| Compound | Space group | Method | Remark | Magnetic moment [μB per formula unit] |
|---|---|---|---|---|
| alpha-NbPt3 | - | DFT (r2SCAN) | - | 0.00 |
| MnFeRuNi5 | Pmm2 | BLYP | another spin order may be lower | 7.18 |
| Na2Hg3PbBi4 | P4/mmm | DFT (PBEsol) | - | 0.00 |
| Li6FeB4O10 | P-1 | PBE+U | another spin order may be lower | 4.0 |
| WCoRh | Imm2 | r2SCAN+rVV10 | another spin order may be lower | 1.46 |
| Bi15PdSc16S48 | P1 | DFT (r2SCAN) | the magnetic order is undecided | 1.00 |
| RbAu2PS4 | I222 | DFT (r2SCAN) | - | 0.00 |
| GdNiO3 | Pnma | r2SCAN+U | the magnetic order is undecided | 8.0 |
| CrFePt2 | Pmm2 | DFT (PBEsol) | not the ground state; doubtful | 2.02 |
| Sc3CoIn2 | P4/mmm | TASK | - | 0.34 |
| TiZrCoSi2 | F222 | DFT (PBEsol) | doubtful: it relaxed to a cell whose proportions differ from the given one's by over 8%; another spin order may be lower | 0.92 |
| NaPt2IO8 | C2/m | DFT (r2SCAN) | - | 0.35 |
| Co2Ni2CuRu2 | Pm | r2SCAN+rVV10 | another spin order may be lower | 6.68 |
| Pu2Zn3Pd | R-3m | DFT (r2SCAN) | not the ground state | 11.24 |
| K3CeAc2Se6 | C2/m | r2SCAN+rVV10 | - | 1.00 |
| LaAcCl6 | Pmma | r2SCAN+rVV10 | - | 0.00 |
| ZrNi8 | I4/mmm | DFT (PBEsol) | - | 1.95 |
| CdI2-type vanadium diiodide | - | r2SCAN+rVV10 | - | 0.00 |
| Li6ScMg6AlP8 | F-43m | r2SCANh | - | 0.00 |
| BaMn2Sb2 | Fmmm | hybrid DFT (HSE06) | another spin order may be lower | 9.28 |
| manganese phosphorus triselenide (MnPSe3) | R-3 | LDA+SOC | - | 0.00 |
| Mg2CrAs2O9 | Iba2 | DFT (r2SCAN) | another spin order may be lower | 2.00 |
| scandium chloride (ScCl3) | Pm-3m | DFT (r2SCAN) | - | 0.00 |
| ScFe5 | P6/mmm | DFT (r2SCAN) | another spin order may be lower | 11.75 |
| Cu2MgSnS4 | I-42m | DFT (r2SCAN) | - | 0.00 |
| WVSe3Te | P3m1 | LDA+SOC | another spin order may be lower | 0.73 |
| BaHgGe2Se6 | C2 | DFT (PBE) | - | 0.00 |
| Cr4CoAl3 | P4/mmm | DFT (r2SCAN) | - | 0.01 |
| matlockite-type barium fluoroiodide | - | r2SCAN+rVV10 | - | 0.00 |
| ZrCo2Si2 | I4/mmm | DFT (PBE) | - | 0.00 |
| MnFePtNi9 | P4mm | DFT (r2SCAN) | another spin order may be lower | 13.52 |
| Fe4IrIn5 | P4/mmm | PBEsol+SOC | another spin order may be lower | 7.89 |